Computed values

Task: estimate the DFT-HSE06 result for CoF3 [C2/m, #12].
Answer: calculated band gap 4.14 eV